First-principles data

r²SCAN predicts that Ba2AlTaO6 [Fm-3m] has a lowest optical phonon at the zone centre (negative if imaginary) of 140.6 cm⁻¹, a mean lattice thermal conductivity at 300 K of 8.679 W/(m K) and a mean lattice thermal conductivity at 300 K with a single isotope of each element of 8.717 W/(m K).

HSE predicts that Y5InN6 [P2/m] (+2.4% biaxial strain in the (010) plane, other dimensions held) has a computed band gap of 1.61 eV.

r²SCAN predicts that ZnAg2Ca3 [Cmmm] has a shear modulus of 15.9 GPa, a Young's modulus of 42.0 GPa, a Poisson ratio of 0.32, a density of 4.48 g/cm³, a hydrostatic bulk modulus of 39.4 GPa and a universal anisotropy index of 0.16.

r²SCAN predicts that SrSi6N8 [Imm2] has a band gap's slope at 300 K of -0.69 meV/K, a band gap's zero point shift of -486 meV, a band gap's shift at 300 K of -612 meV, a band gap's change from 0 to 300 K of -126 meV and a mean electronic permittivity of 4.30.

r²SCAN gives RuMnGe [C2/m] a density of 9.10 g/cm³, an energy above competing phases of 45 meV/atom, a cohesive energy of 4.72 eV/atom and a states at Fermi level of 0.39 per eV per atom.

GGA-PBEsol predicts that wurtzite zinc telluride [P6_3mc] (+2% biaxial strain parallel to (11-20)) has a lowest optical phonon at the zone centre (negative if imaginary) of 41.59 cm⁻¹.

HISS gives MgNi8 [I4/mmm] a computed band gap of 0.00 eV.

r²SCAN gives HfInCuSeS2 [Cmcm] an electrons per atom (filled shells, Se 4p) of 4.7, a band centre from the valence band top (filled shells, Se 4p) of -3.55 eV, an electrons per atom (filled shells, S 3p) of 4.7 and a band centre from the valence band top (filled shells, S 3p) of -3.61 eV.

r2SCAN+U gives Cu3Mg3(AsO4)4 [P21/c] a mean Bader charge (Cu) of 1.27 e, a mean Bader charge (Mg) of 1.78 e, a mean Bader charge (As) of 2.85 e and a mean Bader charge (O) of -1.28 e.

r²SCAN predicts that SnRu5Y2B2 [P4/mbm] has an interband ε2 (3 eV) of 16 and an interband ε2 (5 eV) of 10.

HSE predicts that CN [Pnnm] has a lowest optical phonon at the zone centre (negative if imaginary) of 298.9 cm⁻¹.

r²SCAN gives a (110)-oriented surface of RhMnGe [Ima2] (outermost layer Rh, subsurface Mn) a work function of 4.35 eV.